Simulation summary

crystal; space group; case; functional; remark; result
trigonal ordered Cs0.5Rb0.5PbAs; P3m1; -; HSE06 hybrid DFT; -; calculated band gap 0.69 eV
triclinic CaCu(CO3)2; P-1; -; r2SCAN shifted to the HSE06 gap; -; "refractive index at long wavelengths 1.71; electronic permittivity 2.92; refractive index at 589 nm 1.73; birefringence at long wavelengths 0.250; birefringence at 589 nm 0.272; Abbe number 39"
hexagonal Zr6PdBi2; P-62m; -; r2SCAN meta-GGA; metallic, and in good metals electrons carry most of the heat; "bulk over shear modulus 1.94; longitudinal sound speed 4.70 km/s; transverse sound speed 2.59 km/s; mean sound speed 2.89 km/s; Debye temperature 304 K; minimum lattice thermal conductivity 0.69 W/(m K)"
monoclinic Sr2CuCl6; P2_1/c; -; HSE06 hybrid DFT; -; calculated band gap 2.81 eV
orthorhombic Pb3Bi2Te6; Cmcm; -; r2SCAN, of the electrons alone, at long wavelengths; -; "birefringence 0.319; refractive index 4.947"
a-Y40O60; -; H_i; HSE06 hybrid DFT; "this method failed its lab check; a learned potential made the glass"; "standard deviation over sites of the transition level above valence band (+1/0) 0.37 eV; standard deviation over sites of the transition level above valence band (0/-1) 0.26 eV; standard deviation over sites of the transition level above valence band (+1/-1) 0.20 eV"
monoclinic Pb2VO(SeO3)3; P2_1/c; -; r2SCAN+U; -; electron effective mass 12.00 electron masses
Gd3BiO3(100) [C2/m]/KMgF3(100) [Pm-3m]; -; -; r2SCAN+rVV10; -; "work of separation 0.777 J/m²; shortest distance across 1.96 Å; interface dipole 1.11 eV"
triclinic PdVF6; P-1; -; r2SCAN+U; -; "electron density of states mass 5.1 m_e; effective density of conduction states at 300 K 2.9e+20 per cm³; distance to the next conduction band of its spin 0.13 eV; hole mass 6.3 m_e; hole density of states mass 6.7 m_e; effective density of valence states at 300 K 4.4e+20 per cm³"
tetragonal Ti2WGa2; P4/mbm; -; r2SCAN meta-GGA; -; "density 8.940 g/cm³; mean distance to the nearest neighbour 2.517 Å; lattice constant a 6.763 Å; lattice constant c 3.404 Å; mean distance from the W site to its 4 nearest neighbours 2.664 Å"
hexagonal Ca2AlSiAs; P6_3/mmc; -; HSE06 hybrid DFT; -; calculated band gap 0.26 eV
orthorhombic Sc2HfPd5; Pbam; -; r2SCAN meta-GGA; -; "interband ε2 (3 eV) 10; interband ε2 (5 eV) 13"
triclinic C11H8Fe2O7S2; P-1; -; r2SCAN+rVV10; -; "energy above hull 309 meV/atom; cohesive energy 5.07 eV/atom; density 1.98 g/cm³"
Pd2V3TeS6; P-62m; -; r2SCAN meta-GGA; -; "colour CIELAB (L*) 74; colour CIELAB (a*) -3; colour CIELAB (b*) 5; colour CIELAB (C*) 5"
orthorhombic Y3MgC3; Pmma; -; r2SCAN+rVV10; -; formation energy -0.42 eV per atom
tetragonal CrNi6Al; P4/mmm; -; r2SCAN meta-GGA; -; "log moment slope with log volume 2.68; hydrostatic bulk modulus 199 GPa"
MoRh4Pt4; P1; -; r2SCAN meta-GGA; -; "colour CIELAB (L*) 90; colour CIELAB (a*) 0.00; colour CIELAB (b*) 2; colour CIELAB (C*) 2"
Sc3TlC; Pm-3m; -; r2SCAN with spin–orbit coupling; The undoped crystal's own electrons and holes change the coefficient by 10 μV/K or more up to 10²⁰ per cm³ at 300 K, up to 10²⁰ at 600 K and up to 10²¹ at 900 K, and the second set's often at heavier doping and lower temperature too. Those values, of which some even have their sign reversed, hang on the overlap, and on giving electrons and holes the same relaxation time. r2SCAN can close a real gap. HSE06 gives these bands no gap; "undoped carriers of each sign (300 K) 5.3e+19 per cm³; undoped carriers of each sign (600 K) 1.4e+20 per cm³; undoped carriers of each sign (900 K) 2.8e+20 per cm³"
triclinic C12H12BN8Tl; P-1; -; r2SCAN+rVV10; -; "electron density of states mass 5.4 m_e; effective density of conduction states at 300 K 3.1e+20 per cm³; distance to the next conduction band 0.02 eV; hole mass 16 m_e; hole density of states mass 12 m_e; effective density of valence states at 300 K 1e+21 per cm³"
triclinic C8H11NO7(1-10) surface; P-1; terminated by HO over O; r2SCAN+rVV10; -; tensile surface stress averaged over directions 0.0 N/m
CaF2; Fm-3m; O on F's site next to O on F's site; HSE06 hybrid DFT; -; "binding energy (positive if they attract) (Fermi level at mid-gap) 0.54 eV; binding energy (positive if they attract) (Fermi level at the conduction band's bottom) -0.67 eV; binding energy (positive if they attract) (between neutral defects) 1.61 eV"
triclinic C7H5BrO3; P-1; -; r2SCAN+rVV10; -; "energy above hull 201 meV/atom; cohesive energy 5.12 eV/atom; density 2.07 g/cm³"
C10H16N2S2; C2/c; -; r2SCAN+rVV10; -; "shear modulus 5.3 GPa; Young's modulus 14.2 GPa; Poisson ratio 0.33; density 1.44 g/cm³; hydrostatic bulk modulus 13.8 GPa; universal anisotropy index 2.8"
rhombohedral Sc2GeSb; R-3m; -; r2SCAN meta-GGA; -; volume 23.1 Å³ per atom